When In4PSb3 (Cm) is calculated with MACE-MPA-0 (machine-learned potential), the cell volume is 535.7 Å³ and the number of atoms in the cell is 16. We ran r2SCAN on parkerite-type Rh₃Bi₂S₂ and found that its cell volume is 562.2 Å³, its number of atoms in the cell is 28 and its volume per atom is 20.08 Å³.